compound; space group; theory; result
Lu3Ga5O12; Ia-3d; r2SCAN; "electron Fröhlich parameter α_e 1.51; polaronic binding energy of a conduction electron 103 meV; electron effective mass including polaronic renormalisation 0.43 m0; hole polaron coupling constant (Froehlich alpha) 5.22; binding energy of the hole polaron 376 meV; hole effective mass including the polaron correction 17 m0"
SnBSe3; P1, No. 1; r2SCAN+rVV10 and r2SCAN; "electron Fröhlich parameter α_e 1.70; polaronic binding energy of a conduction electron 25 meV; electron effective mass including polaronic renormalisation 0.91 m0; hole polaron coupling constant (Froehlich alpha) 1.83; binding energy of the hole polaron 27 meV; hole effective mass including the polaron correction 0.95 m0"
2-MnP4; -; r2SCAN; "electron Fröhlich parameter α_e 0.254; polaronic binding energy of a conduction electron 13 meV; electron effective mass including polaronic renormalisation 1.2 m0; hole polaron coupling constant (Froehlich alpha) 0.265; binding energy of the hole polaron 13 meV; hole effective mass including the polaron correction 1.3 m0"
sillimanite (Al2SiO5); -; r2SCAN; "electron Fröhlich parameter α_e 1.80; polaronic binding energy of a conduction electron 172 meV; electron effective mass including polaronic renormalisation 0.61 m0; mean LO phonon frequency ω_LO 94 meV"
Hf7Sr2O16; R-3, No. 148; r2SCAN; "electron Fröhlich parameter α_e 4.44; polaronic binding energy of a conduction electron 360 meV; hole polaron coupling constant (Froehlich alpha) 5.05; binding energy of the hole polaron 414 meV; mean LO phonon frequency ω_LO 76 meV"
ordered Ga0.25Al0.75N; Pmn21, No. 31; r2SCAN; "electron Fröhlich parameter α_e 0.665; polaronic binding energy of a conduction electron 71 meV; electron effective mass including polaronic renormalisation 0.34 m0; hole polaron coupling constant (Froehlich alpha) 1.47; binding energy of the hole polaron 159 meV"
AgCd2GaSe4; I-42m; r2SCAN+rVV10 and r2SCAN; "electron Fröhlich parameter α_e 0.317; polaronic binding energy of a conduction electron 7.9 meV; electron effective mass including polaronic renormalisation 0.10 m0; hole polaron coupling constant (Froehlich alpha) 0.773; binding energy of the hole polaron 19 meV; mean LO phonon frequency ω_LO 25 meV"
DySBr; Pmmn, No. 59; r2SCAN+rVV10 and r2SCAN; "electron Fröhlich parameter α_e 2.40; polaronic binding energy of a conduction electron 71 meV; electron effective mass including polaronic renormalisation 1.1 m0; hole polaron coupling constant (Froehlich alpha) 2.26; binding energy of the hole polaron 67 meV; hole effective mass including the polaron correction 0.96 m0"
Ca2Sn3O8; C2/m; r2SCAN; "electron Fröhlich parameter α_e 1.57; polaronic binding energy of a conduction electron 110 meV; electron effective mass including polaronic renormalisation 0.50 m0; hole polaron coupling constant (Froehlich alpha) 6.98; mean LO phonon frequency ω_LO 69 meV"
ordered Mg0.5Hg0.25Zn0.25Se; I-42m, No. 121; r2SCAN+rVV10 and r2SCAN; "electron Fröhlich parameter α_e 0.687; polaronic binding energy of a conduction electron 16 meV; electron effective mass including polaronic renormalisation 0.17 m0; hole polaron coupling constant (Froehlich alpha) 1.51; binding energy of the hole polaron 36 meV; mean LO phonon frequency ω_LO 23 meV"
Pr(OH)3; P63/m; r2SCAN; "electron Fröhlich parameter α_e 2.95; polaronic binding energy of a conduction electron 178 meV; electron effective mass including polaronic renormalisation 1.1 m0; hole polaron coupling constant (Froehlich alpha) 4.46; binding energy of the hole polaron 273 meV; mean LO phonon frequency ω_LO 58 meV"
Y2SrTe4; P2/m, No. 10; r2SCAN+rVV10 and r2SCAN; "electron Fröhlich parameter α_e 1.23; polaronic binding energy of a conduction electron 28 meV; electron effective mass including polaronic renormalisation 0.51 m0; hole polaron coupling constant (Froehlich alpha) 1.23; binding energy of the hole polaron 27 meV; hole effective mass including the polaron correction 0.50 m0"
GaCdON; Pca21, No. 29; r2SCAN; "electron Fröhlich parameter α_e 0.507; polaronic binding energy of a conduction electron 32 meV; electron effective mass including polaronic renormalisation 0.16 m0; hole polaron coupling constant (Froehlich alpha) 1.55; binding energy of the hole polaron 100 meV; hole effective mass including the polaron correction 2.2 m0"
HfLa2N2Se2; I4/mmm, No. 139; r2SCAN; "electron Fröhlich parameter α_e 1.45; polaronic binding energy of a conduction electron 58 meV; electron effective mass including polaronic renormalisation 0.52 m0; hole polaron coupling constant (Froehlich alpha) 1.44; binding energy of the hole polaron 59 meV; hole effective mass including the polaron correction 0.59 m0"
tetragonal BiOCl; P4/nmm, No. 129; r2SCAN+rVV10 and r2SCAN; "electron Fröhlich parameter α_e 1.76; polaronic binding energy of a conduction electron 70 meV; electron effective mass including polaronic renormalisation 0.50 m0; hole polaron coupling constant (Froehlich alpha) 3.25; binding energy of the hole polaron 131 meV; hole effective mass including the polaron correction 2.6 m0"
CaTa2O6; C2/m; r2SCAN; "electron Fröhlich parameter α_e 3.34; polaronic binding energy of a conduction electron 251 meV; electron effective mass including polaronic renormalisation 3.6 m0; hole polaron coupling constant (Froehlich alpha) 3.72; binding energy of the hole polaron 292 meV; mean LO phonon frequency ω_LO 73 meV"
Ba8Al10O41B12; P-1, No. 2; r2SCAN; "electron Fröhlich parameter α_e 3.21; polaronic binding energy of a conduction electron 166 meV; electron effective mass including polaronic renormalisation 1.1 m0; mean LO phonon frequency ω_LO 50 meV"
RbBrO4; Pnma, No. 62; r2SCAN; "electron Fröhlich parameter α_e 6.60; mean LO phonon frequency ω_LO 20 meV"
YSbO4; P21/c; r2SCAN; "electron Fröhlich parameter α_e 1.99; polaronic binding energy of a conduction electron 132 meV; electron effective mass including polaronic renormalisation 0.79 m0; mean LO phonon frequency ω_LO 65 meV"
LiC5H3O2N4·2H2O; P1, No. 1; r2SCAN+rVV10 and r2SCAN; "electron Fröhlich parameter α_e 2.86; polaronic binding energy of a conduction electron 258 meV; hole polaron coupling constant (Froehlich alpha) 4.53; mean LO phonon frequency ω_LO 87 meV"
Ba3V4O13; C2/c; r2SCAN; "electron Fröhlich parameter α_e 18.3; hole polaron coupling constant (Froehlich alpha) 11.0; mean LO phonon frequency ω_LO 38 meV"
distorted perovskite HfCaS3; -; r2SCAN; "electron Fröhlich parameter α_e 1.42; polaronic binding energy of a conduction electron 53 meV; electron effective mass including polaronic renormalisation 0.62 m0; hole polaron coupling constant (Froehlich alpha) 1.42; binding energy of the hole polaron 54 meV; hole effective mass including the polaron correction 0.58 m0"
NdP3O9·3H2O; P-6, No. 174; r2SCAN; "electron Fröhlich parameter α_e 2.77; polaronic binding energy of a conduction electron 174 meV; electron effective mass including polaronic renormalisation 0.93 m0; mean LO phonon frequency ω_LO 61 meV"
Ca2Zr7O16; R-3; r2SCAN; "electron Fröhlich parameter α_e 5.15; polaronic binding energy of a conduction electron 440 meV; hole polaron coupling constant (Froehlich alpha) 4.90; binding energy of the hole polaron 420 meV; mean LO phonon frequency ω_LO 79 meV"